Computed values

## Hg in a 1000 nm thick Ga$_{20}$In$_{16}$N$_{36}$ layer doped to 3 × 10¹⁶ cm⁻³
VASP (PBE+U) results
open-circuit voltage: 1.41 V